Calculated properties

Formula & Space group & Theory & Result \\
\hline
Mg$_6$TeSe$_5$ & No. 157 & MACE-MPA-0 (machine-learned potential) & unit cell volume 338.4 Å³; number of atoms in the cell 12 \\
orthorhombic As2CsMg3PZn & Pmm2 & PBEsol & unit cell volume 197.1 Å³; number of formula units Z 1 \\
Pt$_6$TiHf$_2$Sr$_3$ & No. 65 & PBEsol & unit cell volume (24 atoms) 489.0 Å³; volume per atom 20.37 Å³ \\
LaAg4Ga2 & I4/mmm & r²SCAN & unit cell volume 272.0 Å³; number of formula units Z 2 \\